Simulation summary

[r²SCAN+U] Tl2Mn(H2P2O7)2·2H2O (No. 2) (remark: without LO-TO splitting): top zone-centre optical mode = 3410 cm-1
[GGA-PBEsol] Zn2Hg2SSe3 (No. 156), (0001) biaxial strain, ε = +1.6%: average volume per atom = 25 Å³/atom
[r2SCAN meta-GGA] LaScZn2Al2 (P-3m1): principal EFG component V_zz at the Al site = 1.81 ×10²¹ V/m², EFG asymmetry (Al) = 0.00, magnitude of the Al quadrupole coupling constant = 6.42 MHz, highest pure quadrupole resonance frequency of aluminum = 1.93 MHz
[r2SCAN meta-GGA] EuIr2B2 (No. 70): net magnetization = 1.4 μ_B/atom
[r²SCAN with HSE06 band edges] SrCu2GeSe4 (No. 40), point defect La(Sr): (+/−) thermodynamic transition level above the valence band edge = 1.53 eV, (+/−) thermodynamic transition level below the conduction band edge = 0.17 eV
[r2SCAN meta-GGA] MnFeCoGa (No. 47): absorption cross section per particle volume (C_abs/V) for a small sphere immersed in water, 400 to 700 nm = 15 μm²/μm³, absorption cross section per particle volume (C_abs/V) for a small sphere immersed in water, 700 to 1350 nm = 4.7 μm²/μm³
[r²SCAN+rVV10] Ge8Se72Te20 glass (remark: a learned potential made the glass; this method failed its lab check; its conductivities tend to be low): thermal conductivity at 600 K from Allen-Feldman theory = 0.133 W m⁻¹ K⁻¹
[r2SCAN meta-GGA] BaVN2 (No. 64), T = 600 K: median group speed of heat-carrying modes in the direction of poorest heat conduction = 1.9 km s⁻¹, median lifetime of the phonons responsible for heat conduction along the hardest heat-flow direction = 4.7 ps
[r2SCAN meta-GGA] Ba2TlPb (No. 11): average Bader volume of Ba = 33.9 Å³, average Bader volume of Tl = 47.5 Å³, average Bader volume of Pb = 52.0 Å³
[AM05] rhombohedral germanium telluride, under +2.25% shear between [0001] and [1-100]: lowest ω_opt(Γ) (< 0 if imaginary) = 72.69 cm-1
[r2SCAN meta-GGA] Ni8Zn2As (No. 71): 4p orbital population per As atom (occupied states) = 3.8, centroid of the occupied As 4p PDOS (E_F = 0) = -5.42 eV
[HSE06 hybrid DFT] Ba2Fe7O18 (No. 2): largest absolute integrated magnetization in any Fe atomic sphere = 3.23 μ_B, largest absolute integrated magnetization in any O atomic sphere = 0.16 μ_B
[MS-B86bl] SrCaTi2O6 (No. 146): computed E_g = 3.9 eV
[r2SCAN meta-GGA] Ta4CoZn (P4/mcc): Ta 5d PDOS at E_F (states/eV/Ta atom) = 0.83, Co 3d PDOS at E_F (states/eV/Co atom) = 0.68, Zn 3d PDOS at E_F (states/eV/Zn atom) = 0.031
[r²SCAN+D3(BJ)] ZrPdSi (Pnma), Bi substituting for Zr, 1 in 8: computed gap between the highest occupied and lowest unoccupied levels = 0.000 eV
[HSE06+SOC] Bi2Ge3Te6 (R3m), holes: S (900 K, doping 1e+21 cm⁻³) = 39 μV K⁻¹
[r2SCAN meta-GGA] PrMn4Al8 (No. 139): shear modulus μ = 76 GPa, elastic modulus = 179 GPa
[r2SCAN meta-GGA] AgAl5 (No. 47): hyperbolic bandwidth = 0.00 eV, average interband dielectric loss factor ε″ over the 800–2500 nm band = 61
[r²SCAN+rVV10 with HSE06 band edges] wurtz-stannite Cu2MgSiS4(110)/orthorhombic ruthenium diantimonide (010) junction: valence band lineup (film measured from the substrate) = -0.73 eV, conduction band lineup (film measured from the substrate) = 1.85 eV
[r2SCAN meta-GGA] TiNbB4 (No. 71): mean Bader charge on titanium atoms = 1.52 e, mean Bader charge on niobium atoms = 1.43 e, mean Bader charge on boron atoms = -0.74 e
[r²SCAN+U] Cu3MnO6 (No. 65): bulk resistivity times mean free path along the axis where the product is largest = 226 ×10⁻¹⁶ Ω m², transport spin polarization = 69 %
[r²SCAN+rVV10] LaHfSb (No. 139): 5d orbital population per La atom (occupied states) = 2.3, centroid of the occupied La 5d PDOS (E_F = 0) = -1.89 eV, 4f orbital population per La atom (occupied states) = 0.1, centroid of the occupied La 4f PDOS (E_F = 0) = -1.64 eV, 5d orbital population per Hf atom (occupied states) = 3.1, centroid of the occupied Hf 5d PDOS (E_F = 0) = -1.55 eV
[r2SCAN meta-GGA] HfPd6Al (P4/mmm): compression modulus = 187 GPa
[r²SCAN with HSE06 band edges] Ga7AlO12 (P-1), Pm on Ga's site, site 2i at 0.28 0.04 0.04, in the growth that favours it most: midgap formation energy = 2.04 eV
[r2SCAN meta-GGA] CaAg4Al8Si (No. 99): 4d orbital population per Ag atom (occupied states) = 9.7, centroid of the occupied Ag 4d PDOS (E_F = 0) = -6.36 eV, 3p orbital population per Al atom (occupied states) = 2.3, centroid of the occupied Al 3p PDOS (E_F = 0) = -3.53 eV, 3p orbital population per Si atom (occupied states) = 3.4, centroid of the occupied Si 3p PDOS (E_F = 0) = -3.36 eV
[r2SCAN meta-GGA] SrPt2Sn2 (P21/m): hyperbolic bandwidth = 0.00 eV, average interband dielectric loss factor ε″ over the 800–2500 nm band = 41
[r²SCAN+rVV10 shifted to the HSE06 gap] MgAu2F12 (No. 115): static refractive index n(0) = 1.77, electronic dielectric constant = 3.12, index of refraction n for 589 nm light = 1.83, long-wavelength Δn = 0.044, Δn at 589 nm = 0.066, Abbe no. = 16
[r2SCAN meta-GGA] V2Si (No. 62): L* value = 79, a* value = 1, CIELAB b* = 1, CIELAB chroma C* = 2
[r²SCAN+rVV10] MgCdTe2 (Pmn21), (010) surface, ending in CdTe over CdTe, from the bulk band edges: CBM depth below vacuum = 3.8 eV
[r²SCAN+rVV10] tetragonal tantalum dioxide (100) covered by CsCl-type TbZn(111): work of interfacial separation = 1.89 J m⁻², closest atomic contact across the interface = 1.98 Å, junction contact potential = -0.613 eV
[r2SCAN meta-GGA] orthorhombic calcium silicon nitride: largest phonon frequency in the Brillouin zone = 1033 cm-1, maximum longitudinal phonon frequency at the Gamma point = 1033 cm-1, DOS-weighted average phonon frequency ω_av = 469 cm-1, Debye temperature from the mean lattice vibrational frequency = 899 K, maximum phonon gap width Δω_max = 83 cm-1, zero-point energy = 87.2 meV atom⁻¹
[r²SCAN+rVV10] Rb2HgNp2Se6 (No. 12): crystal binding energy relative to isolated atoms = 3.89 eV atom⁻¹, ρ_calc = 5.90 g/cm³